Compound	Space group	Method	Volume of the unit cell (8 atoms) [Å³]
AgAuS2	C2/m, No. 12	rVV10	170.8